Calculated properties

Cr3S4-type Ti2FeS4 | r2SCAN + spin-orbit coupling | anisotropy constant K: 0.56 MJ/m³ | magnetic anisotropy energy (MAE): 0.41 meV per magnetic atom | magnetic anisotropy field H_K: 6.7 T | magnetic hardness parameter: 3.97 | theoretical (BH)_max: 9 kJ/m³ | spin magnetization: 0.21 T
Al2IrCo2FeHf2 (P-4m2, No. 115) | r2SCAN + spin-orbit coupling | anisotropy constant K: 0.12 MJ/m³ | magnetic anisotropy energy (MAE): 0.028 meV per magnetic atom
Cr2P (dichromium phosphide) (P-62m, No. 189) | r2SCAN + spin-orbit coupling | anisotropy constant K: 0.44 MJ/m³ | magnetic anisotropy energy (MAE): 0.054 meV per magnetic atom | magnetic anisotropy field H_K: 4.0 T | magnetic hardness parameter: 2.67 | theoretical (BH)_max: 15 kJ/m³ | spin magnetization: 0.28 T
Co8Nb3Hf (R3m, No. 160) | r2SCAN + spin-orbit coupling | anisotropy constant K: -0.38 MJ/m³ | magnetic anisotropy energy (MAE): -0.047 meV per magnetic atom | spin magnetization: 0.86 T
CrIn3Mg2S8 (R-3m, No. 166) | r2SCAN + spin-orbit coupling | anisotropy constant K: 0.013 MJ/m³ | magnetic anisotropy energy (MAE): 0.024 meV per magnetic atom
VB2O4 (C2/c, No. 15) | r2SCAN + spin-orbit coupling | anisotropy constant K: 0.091 MJ/m³ | magnetic anisotropy energy (MAE): 0.032 meV per magnetic atom
Pt2Pd2Rh (R-3m, No. 166) | r2SCAN + spin-orbit coupling | anisotropy constant K: 8.07 MJ/m³ | magnetic anisotropy energy (MAE): 3.8 meV per magnetic atom | magnetic anisotropy field H_K: 51 T | magnetic hardness parameter: 7.95 | theoretical (BH)_max: 32 kJ/m³ | spin magnetization: 0.40 T
GaFePt2 (P4/mmm, No. 123) | r2SCAN + spin-orbit coupling | anisotropy constant K: 6.12 MJ/m³ | magnetic anisotropy energy (MAE): 2.2 meV per magnetic atom
Pt5CoSb (P4/mmm, No. 123) | r2SCAN + spin-orbit coupling | anisotropy constant K: 0.94 MJ/m³ | magnetic anisotropy energy (MAE): 0.68 meV per magnetic atom
CrLaSi3 (P6_3/mmc, No. 194) | r2SCAN + spin-orbit coupling | anisotropy constant K: 0.21 MJ/m³ | magnetic anisotropy energy (MAE): 0.12 meV per magnetic atom | magnetic anisotropy field H_K: 2.3 T | magnetic hardness parameter: 2.21 | theoretical (BH)_max: 11 kJ/m³ | spin magnetization: 0.23 T
GaNiFeV (F-43m, No. 216) | r2SCAN + spin-orbit coupling | anisotropy constant K: -0.49 MJ/m³ | magnetic anisotropy energy (MAE): -0.15 meV per magnetic atom
Pd4FeMn (Cmmm, No. 65) | r2SCAN + spin-orbit coupling | anisotropy constant K: 0.31 MJ/m³ | magnetic anisotropy energy (MAE): 0.083 meV per magnetic atom
Ni3Ir (I4/mmm) | r2SCAN + spin-orbit coupling | anisotropy constant K: 16.5 MJ/m³ | magnetic anisotropy energy (MAE): 1.2 meV per magnetic atom | magnetic anisotropy field H_K: 54 T | magnetic hardness parameter: 5.88 | theoretical (BH)_max: 120 kJ/m³ | spin magnetization: 0.78 T
FeWV (P4/nmm, No. 129) | r2SCAN + spin-orbit coupling | anisotropy constant K: -5.26 MJ/m³ | magnetic anisotropy energy (MAE): -0.68 meV per magnetic atom | spin magnetization: 0.46 T
LaMnGa3 (I-4m2) | r2SCAN + spin-orbit coupling | anisotropy constant K: -0.16 MJ/m³ | magnetic anisotropy energy (MAE): -0.10 meV per magnetic atom | spin magnetization: 0.46 T
Pt3Ni4 (R3, No. 146) | r2SCAN + spin-orbit coupling | anisotropy constant K: -0.46 MJ/m³ | magnetic anisotropy energy (MAE): -0.065 meV per magnetic atom | spin magnetization: 0.58 T
VBaO3 (Cm, No. 8) | r2SCAN + spin-orbit coupling | anisotropy constant K: 0.036 MJ/m³ | magnetic anisotropy energy (MAE): 0.023 meV per magnetic atom | spin magnetization: 0.17 T
Mn4YCaGe4 (P4/mmm, No. 123) | r2SCAN + spin-orbit coupling | anisotropy constant K: 0.62 MJ/m³ | magnetic anisotropy energy (MAE): 0.18 meV per magnetic atom
GaFeNb (P-62m, No. 189) | r2SCAN + spin-orbit coupling | anisotropy constant K: -0.40 MJ/m³ | magnetic anisotropy energy (MAE): -0.11 meV per magnetic atom
Mn2AgLiCl6 (R3, No. 146) | r2SCAN + spin-orbit coupling | anisotropy constant K: -0.026 MJ/m³ | magnetic anisotropy energy (MAE): -0.017 meV per magnetic atom
RuCr2V3 (P4/mmm, No. 123) | r2SCAN + spin-orbit coupling | anisotropy constant K: 0.099 MJ/m³ | magnetic anisotropy energy (MAE): 0.0095 meV per magnetic atom | spin magnetization: 0.09 T
LiVMoF6 (P-31c) | r2SCAN + spin-orbit coupling | anisotropy constant K: 0.11 MJ/m³ | magnetic anisotropy energy (MAE): 0.037 meV per magnetic atom | spin magnetization: 0.67 T
PdRh3V2 (Cmmm, No. 65) | r2SCAN + spin-orbit coupling | anisotropy constant K: 0.20 MJ/m³ | magnetic anisotropy energy (MAE): 0.050 meV per magnetic atom | magnetic anisotropy field H_K: 2.2 T | magnetic hardness parameter: 2.22 | theoretical (BH)_max: 10 kJ/m³ | spin magnetization: 0.22 T
La2CrPd3As4 (P-4m2) | r2SCAN + spin-orbit coupling | anisotropy constant K: -0.28 MJ/m³ | magnetic anisotropy energy (MAE): -0.34 meV per magnetic atom | spin magnetization: 0.23 T
V2RuPt (C2/m) | r2SCAN + spin-orbit coupling | anisotropy constant K: 0.086 MJ/m³ | magnetic anisotropy energy (MAE): 0.015 meV per magnetic atom
Zn3Co13 (Amm2, No. 38) | r2SCAN + spin-orbit coupling | anisotropy constant K: 0.49 MJ/m³ | magnetic hardness parameter: 0.50 | theoretical (BH)_max: 490 kJ/m³ | spin magnetization: 1.57 T
KMnSb (P4/nmm) | r2SCAN + spin-orbit coupling | anisotropy constant K: 0.80 MJ/m³ | magnetic anisotropy energy (MAE): 0.43 meV per magnetic atom
BiPd14Cr (P4/mmm, No. 123) | r2SCAN + spin-orbit coupling | anisotropy constant K: 0.18 MJ/m³ | magnetic anisotropy energy (MAE): 0.27 meV per magnetic atom | spin magnetization: 0.14 T
GaRh6Ni5 (Immm, No. 71) | r2SCAN + spin-orbit coupling | anisotropy constant K: 2.20 MJ/m³ | magnetic anisotropy energy (MAE): 0.19 meV per magnetic atom | magnetic anisotropy field H_K: 7.8 T | magnetic hardness parameter: 2.35 | theoretical (BH)_max: 99 kJ/m³ | spin magnetization: 0.71 T
MnNb2O6 (manganese(II) niobate) (C2/m, No. 12) | r2SCAN + spin-orbit coupling | anisotropy constant K: 0.024 MJ/m³ | magnetic anisotropy energy (MAE): 0.017 meV per magnetic atom
VS2 (vanadium(IV) sulfide) (P6_3mc, No. 186) | r2SCAN + spin-orbit coupling | anisotropy constant K: -0.34 MJ/m³ | magnetic anisotropy energy (MAE): -0.11 meV per magnetic atom | spin magnetization: 0.22 T
monoclinic lithium manganese sulfate | r2SCAN + spin-orbit coupling | anisotropy constant K: 0.032 MJ/m³ | magnetic anisotropy energy (MAE): 0.031 meV per magnetic atom